Simulation summary

B33 HfNi (Cmcm); r²SCAN; unit-cell volume (8 atoms) 127.9 Å³; volume per atom 15.98 Å³